First-principles data

1. Zr3VCN in Imm2: PBEsol volume of the conventional unit cell 180.5 Å³, number of atoms in the cell 12
2. Ag2ZnSiO4 in I-4: PBEsol volume of the conventional unit cell (Z = 2) 204.5 Å³
3. Hg27TeS26 in F-43m: HSEsol volume of the conventional unit cell 5471 Å³, number of atoms in the cell 216
4. bismuth magnesium scandium oxide BiMg2ScO6 in R3: r2SCAN volume of the conventional unit cell (hexagonal axes) 345.6 Å³, number of formula units Z 3, volume per atom 11.52 Å³
5. La-Zn-Al compound LaZn2Al2 in I4/mmm: PET-OMat-S (machine-learned potential) volume of the conventional unit cell 201.0 Å³, number of atoms in the cell 10
6. LaRh2SbAs in P4/nmm: PBEsol volume of the conventional unit cell 198.0 Å³, number of formula units Z 2
7. platinum silicide Pt2Si3 in P21/c: r2SCAN volume of the conventional unit cell 639.6 Å³, number of atoms in the cell 40
8. scandium tungsten cobalt boride ScWCo2B2 in Pmn21: r2SCAN volume of the conventional unit cell (Z = 2) 128.8 Å³
9. hafnium zirconium nitride Hf4ZrN5 in R-3m: MACE-MPA-0 (machine-learned potential) volume of the conventional unit cell (hexagonal axes) 353.3 Å³, number of atoms in the cell 30
10. rubidium iridium sulfide RbIrS2 in P-3m1: TM volume of the conventional unit cell 84.62 Å³, number of atoms in the cell 4
11. holmium tantalum carbide HoTaC2 in R-3m: r2SCAN volume of the conventional unit cell (hexagonal axes, Z = 3) 155.6 Å³
12. Y3Zr in Pm-3m: SOGGA volume of the conventional unit cell 111.3 Å³, number of formula units Z 1, volume per atom 27.83 Å³
13. Sr-Pt-Al compound SrPt3Al2 in P6/mmm: r2SCAN volume of the conventional unit cell (6 atoms) 109.4 Å³
14. In3AsSeS in C2: HSE06 volume of the conventional unit cell (12 atoms) 279.4 Å³
15. indium gallium telluride In3GaTe10 in Cm: rev-vdW-DF2 volume of the conventional unit cell 953.7 Å³, number of formula units Z 2
16. Ba3Cu6Si2Ge in C2/m: HISS volume of the conventional unit cell (Z = 2) 524.4 Å³